We ran r²SCAN+rVV10 on YAgTe2 in P-421m and found that its maximum electromechanical coupling coefficient k_t² is 0.6 %, its maximum longitudinal piezoelectric strain coefficient is 4.0 pC/N, its maximum longitudinal piezoelectric stress coefficient is 0.28 C/m², its max. clamped-film piezoelectric constant e31,f is 0.55 C/m², its piezoelectric voltage coefficient g33 along the direction of its maximum is 25.6 mV m/N and its maximum energy harvesting figure of merit e31,f²/ε is 2.1 GPa. We ran r²SCAN+U, with HSE06's ε∞ on MgNiP2O7 in C2 and found that its maximum electromechanical coupling coefficient k_t² is 0.3 %, its piezoelectric voltage coefficient g33 along the direction of its maximum is 33.4 mV m/N, its maximum energy harvesting figure of merit e31,f²/ε is 2.9 GPa and its highest piezoelectric coupling k² for thickness-shear vibration is 2.2 %.